Simulation summary

Formula & Functional & Remark & Result \\
\hline
orthorhombic nickel monosilicide (001) grown on cubic KHgF3(100) & r²SCAN+rVV10 & this method failed a lab check: work of separation & W_sep 3.30 J/m² \\
cubic gallium nitride (100) grown on orthorhombic Te2SO7(010) & r²SCAN+rVV10 & - & W_sep 0.89 J/m²; shortest distance across the interface 2.07 angstrom; interface dipole barrier 1.67 eV \\
trigonal tin disulfide (0001) grown on antifluorite magnesium silicide (110) & r²SCAN+rVV10 & - & W_sep 0.89 J/m²; shortest distance across the interface 2.17 angstrom; interface dipole barrier 1.46 eV \\
hexagonal Ta2GaC(0001) grown on rutile iridium oxide (101) & r²SCAN+rVV10 & - & W_sep 5.83 J/m²; shortest distance across the interface 1.93 angstrom; work function of Ta2GaC minus that of IrO2 -0.309 eV \\
rock-salt lutetium nitride (100) grown on hexagonal Al5C3N(0001) & r²SCAN+rVV10 & - & W_sep 1.15 J/m²; shortest distance across the interface 2.11 angstrom; interface dipole barrier -0.679 eV \\
Pm-3m TiIr3(110) on Pm-3m LaAlO3(110) & r²SCAN+rVV10 & this method failed a lab check: work of separation & W_sep 2.41 J/m² \\
film of antimony(0001) on magnesium oxide (001) (rock salt structure) & r²SCAN+rVV10 & this method failed a lab check: a work of adhesion's change between two substrates & W_sep 0.320 J/m²; work of adhesion (lesser of the work of separation and twice the metal surface energy) 0.323 J/m²; equilibrium wetting angle θ_eq 85.7 degrees \\
cubic potassium magnesium fluoride (110) grown on cubic lanthanum aluminate (110), coincidence cell 3 & r²SCAN+rVV10 & - & W_sep 2.55 J/m²; shortest distance across the interface 1.91 angstrom; interface dipole barrier 0.0312 eV \\
δ-Ni2Si(101) grown on B2 TiTc(111) & r²SCAN+rVV10 & - & W_sep 4.57 J/m²; shortest distance across the interface 2.35 angstrom; work function of Ni2Si minus that of TiTc 0.29 eV \\
tetragonal barium molybdate (101) grown on orthorhombic sodium tetrafluoroaluminate (010) & r²SCAN+rVV10 & - & W_sep 0.60 J/m²; shortest distance across the interface 2.32 angstrom; interface dipole barrier -0.86 eV \\
tetragonal Hf3Si2(111) grown on hexagonal gallium nitride (10-10) & r²SCAN+rVV10 & this method failed a lab check: work of separation & W_sep 3.00 J/m² \\
Nb(110) on Si-ended CoSi(111) (FeSi structure) & r²SCAN+rVV10 & this method failed its lab check & W_sep 4.42 J/m²; work of adhesion (lesser of the work of separation and twice the metal surface energy) 4.42 J/m²; equilibrium wetting angle θ_eq 39 degrees \\
cubic germanium telluride (111) grown on rhombohedral molybdenum disulfide (0001) & r²SCAN+rVV10 & - & W_sep 0.323 J/m²; shortest distance across the interface 2.94 angstrom; interface dipole barrier -0.200 eV \\
rhombohedral cesium dichloroiodide (10-11) grown on pyrite-type ruthenium ditelluride (110) & r²SCAN+rVV10 & - & W_sep 1.18 J/m²; shortest distance across the interface 2.42 angstrom; interface dipole barrier 0.98 eV \\
trigonal CuScS2(11-20) grown on rhombohedral CuRhO2(01-12) & r²SCAN+rVV10 & - & W_sep 1.37 J/m²; shortest distance across the interface 2.00 angstrom; interface dipole barrier 0.07 eV \\
orthorhombic Bi2GeO5(100) grown on rock-salt cadmium oxide (100) & r²SCAN+rVV10 & - & W_sep 1.29 J/m²; shortest distance across the interface 2.17 angstrom; interface dipole barrier 0.251 eV \\
fcc platinum(111) grown on hexagonal rhenium(0001), coincidence cell 2 & r²SCAN+rVV10 & - & W_sep 4.87 J/m²; shortest distance across the interface 2.58 angstrom; work function of Pt minus that of Re 0.789 eV \\
cubic cadmium telluride (110) grown on orthorhombic Ag2BaSnS4(001) & r²SCAN+rVV10 & - & W_sep 0.319 J/m²; shortest distance across the interface 2.70 angstrom; interface dipole barrier -0.0219 eV \\
monoclinic neodymium diselenide (100) grown on zinc-blende beryllium telluride (110) & r²SCAN+rVV10 & - & W_sep 0.55 J/m²; shortest distance across the interface 2.30 angstrom; interface dipole barrier -0.32 eV \\
monoclinic Ga4GeO8(001) grown on orthorhombic zinc orthostannate (001) [spinel (100)] & r²SCAN+rVV10 & - & W_sep 1.58 J/m²; shortest distance across the interface 1.93 angstrom \\
P63mc GaN(10-10) on Pna21 BeSiN2(010) & r²SCAN+rVV10 & - & W_sep 2.48 J/m²; shortest distance across the interface 1.81 angstrom; interface dipole barrier -0.486 eV \\
tetragonal Mn2Au(110) grown on hexagonal magnesium(0001) & r²SCAN+rVV10 & - & W_sep 2.04 J/m²; shortest distance across the interface 2.64 angstrom; work function of Mn2Au minus that of Mg 0.788 eV \\
cubic scandium trialuminide (111) grown on monoclinic HZO(102) [ferroelectric hafnia (210)] & r²SCAN+rVV10 & this method failed a lab check: work of separation & W_sep 1.35 J/m² \\
orthorhombic silicon diselenide (010) grown on cubic indium arsenide (110), coincidence cell 3 & r²SCAN+rVV10 & - & W_sep 0.240 J/m²; shortest distance across the interface 3.21 angstrom; interface dipole barrier -0.405 eV \\
orthorhombic LaRh(010) grown on hexagonal dihafnium sulfide (0001) & r²SCAN+rVV10 & - & W_sep 2.74 J/m²; shortest distance across the interface 2.60 angstrom; work function of LaRh minus that of Hf2S -1.65 eV \\
P63/mmc MoTe2(0001) on F-43m InSb(111)A & r²SCAN+rVV10 & - & W_sep 0.33 J/m²; shortest distance across the interface 3.54 angstrom \\
F-43m AlSb(110) on P42/mnm TiO2(110) & r²SCAN+rVV10 & - & W_sep 0.536 J/m²; shortest distance across the interface 1.77 angstrom; interface dipole barrier -0.559 eV \\
cubic holmium monotelluride (100) grown on defect chalcopyrite zinc indium telluride (100) & r²SCAN+rVV10 & this method failed a lab check: work of separation & W_sep 0.738 J/m² \\
fcc gold(100) grown on cubic sodium bromide (100) & r²SCAN+rVV10 & this method failed a lab check: work of separation & W_sep 0.474 J/m² \\
cubic indium phosphide (110) grown on monoclinic zirconium trisulfide (001) & r²SCAN+rVV10 & - & W_sep 0.237 J/m²; shortest distance across the interface 3.27 angstrom; interface dipole barrier 0.140 eV \\
P4/mmm TiAl(101) on Cm AlGa3N4(010) [wurtzite (11-20)] & r²SCAN+rVV10 & this method failed a lab check: work of separation & W_sep 2.66 J/m² \\
cubic cobalt monosilicide (111) grown on orthorhombic silver thiophosphate (110) & r²SCAN+rVV10 & this method failed a lab check: work of separation & W_sep 1.87 J/m² \\